aluminium niobate [F4̄3m, cubic] was studied in GGA-PBEsol, where its unit cell volume (Z = 4) equals 568.0 Å³ and its volume per atom equals 23.67 Å³.
Within Tersoff (force field), SiGe [R3m] is found to have a unit cell volume (hexagonal axes) of 510.6 Å³ and a number of atoms in the cell of 24.
Within GGA-PBEsol, Sr2FeWO6 [Fm-3m] is found to have a unit cell volume of 493.1 Å³ and a number of atoms in the cell of 40.
Within r²SCAN, KAl₃SnBiSb₃ [P3m1, trigonal] is found to have a unit cell volume (9 atoms) of 294.6 Å³.
Sc₂S₂Se [Immm, orthorhombic] was studied in GGA-PBEsol, where its unit cell volume equals 219.7 Å³ and its number of atoms in the cell equals 10.
Ir4Bi4Se3S [R3] was studied in GGA-PBEsol, where its unit cell volume (hexagonal axes) equals 735.3 Å³ and its number of atoms in the cell equals 36.
Within r²SCAN, stannite CZGSe [I4̄2m, tetragonal] is found to have a unit cell volume of 348.3 Å³, a number of formula units Z of 2 and a volume per atom of 21.77 Å³.
Within GGA-PBEsol, YGaSe2 [R3m] is found to have a unit cell volume (hexagonal axes) of 297.5 Å³ and a number of formula units Z of 3.
Ta₂SiB₂ [Pmmn, orthorhombic] was studied in r²SCAN, where its unit cell volume equals 114.4 Å³ and its number of formula units Z equals 2.
ScIn₄N₅ [Cm, monoclinic] was studied in HSE, where its unit cell volume equals 304.8 Å³ and its number of formula units Z equals 2.
Within MACE-MPA-0 (machine-learned potential), HfWCSi [R3m, rhombohedral] is found to have a unit cell volume (hexagonal axes) of 168.5 Å³ and a number of formula units Z of 3.
Within r2SCAN+rVV10, SiTiN₂O [I4mm, tetragonal] is found to have a unit cell volume (10 atoms) of 123.2 Å³.